DFT results

Crystal; Symmetry; Method; Result
Al₂Te₂ClI; P1; MACE-MPA-0+D3(BJ) (machine-learned potential); "unit-cell volume 199.9 Å³; number of formula units Z 1; volume per atom 33.31 Å³"
InZr₂N₃; P2₁/m; r2SCAN; unit-cell volume (Z = 2) 188.9 Å³
Y(CO3)Cl; P-6m2; r2SCAN; cell volume (Z = 1) 108.6 Å³
CsCl-type VFe; -; r2SCAN; "volume of the unit cell (2 atoms) 25.28 Å³; volume per atom 12.64 Å³"
CuRu2OI6; Pc; r²SCAN+rVV10; "unit cell volume 1733 Å³; number of formula units Z 6"
Bi₂Co₂O₅; Pnc2; r²SCAN+U+rVV10; "unit cell volume 240.8 Å³; number of atoms in the cell 18"
Zr₃Zn; Pm3̄n; r2SCAN; "unit cell volume 165.0 Å³; number of atoms in the cell 8; volume per atom 20.63 Å³"
Sc2FeBiO6; R3; SevenNet-0 (machine-learned potential); "unit cell volume (hexagonal axes) 380.2 Å³; number of formula units Z 3"
wurtzite magnesium selenide; -; PET-OMAD-S (machine-learned potential); "conventional cell volume (4 atoms) 104.6 Å³; volume per atom 26.15 Å³"
Sn₂SSe; R3̄m; PBEsol; "unit-cell volume (hexagonal axes) 299.7 Å³; number of formula units Z 3"
ScMg₂Ag; F4̄3m; r2SCAN; unit cell volume (16 atoms) 321.0 Å³
Cs3W2F9; R3m; r²SCAN+U; "unit cell volume (hexagonal axes) 829.1 Å³; number of atoms in the cell 42"
CsAg5Cl8; P-1; r²SCAN+rVV10; "unit-cell volume 339.8 Å³; number of atoms in the cell 14"
HfZrN₂; C2/m; vdW-DF-cx; "unit cell volume 188.0 Å³; number of atoms in the cell 16; volume per atom 11.75 Å³"
Si₆C₅Ge; Pmm2; PBEsol; "unit cell volume 138.9 Å³; number of formula units Z 1"
RhCoCuAl; F-43m; PBE; conventional cell volume (Z = 4) 202.2 Å³
hexagonal close-packed zinc metal; -; PBE+D3(BJ); "conventional cell volume 28.50 Å³; number of atoms in the cell 2"
Li₂La₅Y₃Si₆O₂₄(O₂); P3; r2SCAN; "unit-cell volume (Z = 1) 538.4 Å³; volume per atom 12.82 Å³"
In₂FBr; P4/mmm; LDA; unit-cell volume (4 atoms) 109.0 Å³
CsAlC₂S₃O₃; P1; HSE06; conventional cell volume (10 atoms) 188.1 Å³
Fr₂PbCl₄; I4/mmm; PBEsol; "unit-cell volume 547.2 Å³; number of formula units Z 2"
Zr₄CoPt; P4/mcc; PET-OMat-S (machine-learned potential); "unit cell volume 233.8 Å³; number of atoms in the cell 12; volume per atom 19.48 Å³"
IrRhAl₂; P4/mmm; PBEsol; "volume of the unit cell 52.99 Å³; number of formula units Z 1"
Ba₄Mg₂PdAuSn₄; Imm2; HSE12s; "unit cell volume 804.6 Å³; number of formula units Z 2; volume per atom 33.53 Å³"